Calculated properties

When HfSb₂O₇ (No. 15) is calculated with DFT (r2SCAN), the unit cell volume is 472.8 Å³, the number of atoms in the cell is 40 and the volume per atom is 11.82 Å³. We ran PBE+D3 on RhPb (No. 191) and found that its unit cell volume is 125.1 Å³, its number of formula units Z is 3 and its volume per atom is 20.85 Å³.